DFT results

Ba1 Cu6 Ge2 S8 (Pbcm) / r2SCAN with HSE06 band edges / depth of the n-type pinning level below E_C 0.91 eV
β-thorium tetrachloride / r2SCAN+rVV10 with HSE06 band edges (remark: only lower bounds) / depth of the n-type pinning level below E_C 0.31 eV
Ge1 In1 La1 S4 (P2₁) / r2SCAN+rVV10 with HSE06 band edges / depth of the n-type pinning level below E_C 1.63 eV